With r2SCAN+D3(BJ), we obtain for LiMgP in R-3m an electron band mass of 0.32 mₑ.
With r2SCAN, we obtain for Ti3MoC4 in R-3m a modulus of rigidity of 207 GPa and an elastic modulus of 502 GPa.
With r2SCAN+rVV10, we obtain for ordered Rb0.5Na0.5MgP in P4mm a hole effective mass mh* in the (001) plane of 0.64 mₑ and a hole effective mass along the c axis of 10 mₑ.
With r2SCAN, we obtain for Y4NiCu3 in Pmm2 a principal component of the electric field gradient at the nickel site of -4.17 ×10²¹ V/m², a quadrupole asymmetry parameter for nickel of 0.25, a magnitude of the Ni quadrupole coupling constant of 16.3 MHz and a maximum nickel nuclear quadrupole resonance (NQR) frequency of 8.25 MHz.
Calculations on FeMo4CoAl6 in Amm2 with HSE06 yield a mean density of states in a window of roughly ±0.4 eV centred on EF of 0.418 states/eV per atom.
Calculations on Al2PAs in Pmc21 (at 2 GPa) with PBEsol (remark: without LO-TO splitting) yield a highest-frequency Γ mode without LO–TO splitting of 437 cm^-1.
Calculations on the Cl–Fe complex (Cl_O–Fe_Ga) in beta-Ga2O3 in C2/m with HSE06 (remark: shallow levels aren't counted) yield an upper limit of the stable charge-state range of 1 e and a most negative thermodynamically stable charge state of 0 e.
Calculations on Y2ZrO2 in I4/mmm (on the lattice of La2ZrO2) with HSE06 yield a mean density of states in a window of roughly ±0.2 eV centred on EF of 0.686 states/eV per atom.
Calculations on SrBi2O6 in P6_3/mcm (300 K) with r2SCAN yield a frequency below which phonons contribute 50% of κL in 100 nm grains of 65 cm^-1 and a frequency below which phonons contribute 90% of κL in 100 nm grains of 233 cm^-1.
With r2SCAN, we obtain for SrSnGe in P63/mmc a volume-normalized absorption cross section of a small nanosphere in water (400–700 nm) of 8.8 μm²/μm³ and a volume-normalized absorption cross section of a small nanosphere in water (700–1350 nm) of 2.8 μm²/μm³.
With r2SCAN, we obtain for Ni3IrGe4 in Pm a Ni 3d contribution to N(EF) in states per eV per Ni atom of 0.32, an Ir 5d contribution to N(EF) in states per eV per Ir atom of 0.32, a Ge 4s contribution to N(EF) in states per eV per Ge atom of 0.044 and a Ge 4p contribution to N(EF) in states per eV per Ge atom of 0.16.
Calculations on YSb3O9 in P2_1/m (600 K) with r2SCAN yield a frequency below which phonons contribute 50% of κL in 100 nm grains of 87 cm^-1 and a frequency below which phonons contribute 90% of κL in 100 nm grains of 223 cm^-1.